[hybrid DFT (HSE06)] tetragonal barium zirconium titanium oxide Ba4Zr3TiO12 (space group P4/mmm): unit cell volume = 284.4 Å³, number of formula units Z = 1, volume per atom = 14.22 Å³
[r2SCAN+U+rVV10] monoclinic rubidium vanadium tungsten chloride RbVWCl6 (space group Cm): cell volume (Z = 2) = 510.1 Å³, volume per atom = 28.34 Å³